Calculated properties

Lu2BiO4I [R-3m] by GGA-PBE => total spin moment per formula unit 0.00 μB
La4Ni3O8 [I4/mmm] by GGA-PBEsol (remark: other calculations of this phase find no net moment) => total spin moment per formula unit 1.21 μB
Cr2F5 [C2/c] by r2SCAN+U => total spin moment per formula unit 0.00 μB
Mn2Pd2ZnAl [P4/mmm] by r²SCAN => total spin moment per formula unit 8.46 μB
VNbSe4 [P-6m2] by LDA => total spin moment per formula unit 0.63 μB
Tl6SeCl4 [P4/mnc] by r2SCAN+rVV10 => total spin moment per formula unit 0.00 μB
FeCoPtNi [Pmmm] by PW91 => total spin moment per formula unit 5.51 μB
TlSnI3 [Cmcm] by r²SCAN => total spin moment per formula unit 0.00 μB
ZrCu2Be2 [I4/mmm] by r²SCAN => total spin moment per formula unit 0.00 μB
ScMnNi4 [P63mc] by r²SCAN => total spin moment per formula unit 5.79 μB
YSc3Hf [Pmma] by r²SCAN => total spin moment per formula unit 0.00 μB
FeZn5O6 [Cm] by PBEsol+U (remark: another spin order may be lower) => total spin moment per formula unit 4.00 μB